{"compound": "Co2CrO5", "space_group": "C2/c", "method": "r2SCAN+U", "largest spin moment within a sphere [μB]": 1.87, "best other order less best altermagnet [meV per magnetic atom]": -4.7}